Q: What does r2SCAN give for K2LaS4Br [I-42d]?
A: The unit cell volume (Z = 4) is 959.0 Å³.

Task: estimate the HSE06 result for Ca3Pd2 [Immm].
Answer: unit cell volume (Z = 2) 263.3 Å³

Task: estimate the r2SCAN result for YbBO3 [C2/c].
Answer: unit cell volume (60 atoms) 631.8 Å³ and volume per atom 10.53 Å³

Task: estimate the PBEsol result for HfPdNiAl [P6_3mc].
Answer: unit cell volume 122.7 Å³ and number of atoms in the cell 8